Ta12FeOsRu2 (Cm) was studied in r2SCAN, where its volume of the conventional unit cell equals 530.0 Å³ and its number of formula units Z equals 2.
orthorhombic HgAg₃Nb₆ (Amm2, orthorhombic) was studied in PET-MAD-S 1.6 (machine-learned potential), where its volume of the conventional unit cell (Z = 2) equals 361.4 Å³.
Within rev-vdW-DF2, monoclinic TaBiS₄ (C2/m, monoclinic) is found to have a unit cell volume of 279.5 Å³ and a number of atoms in the cell of 12.
Within HSE06+D3(BJ), orthorhombic Ca₂HFBrCl (I2₁2₁2₁, orthorhombic) is found to have a unit cell volume (Z = 4) of 419.8 Å³.
hexagonal Cu₄Ni₃Ge₂ (P-62m, hexagonal) was studied in r2SCAN, where its conventional cell volume equals 105.7 Å³ and its number of formula units Z equals 1.
orthorhombic Cd₂BeSSe₂ (Imm2, orthorhombic) was studied in PBE, where its unit cell volume equals 283.5 Å³ and its number of formula units Z equals 2.
Within r²SCAN+D3(BJ), orthorhombic C₂N₂S (Pbca, orthorhombic) is found to have a conventional cell volume (40 atoms) of 677.5 Å³.
LuCo3 (R-3m) was studied in BLYP, where its volume of the conventional unit cell (hexagonal axes, 36 atoms) equals 526.7 Å³.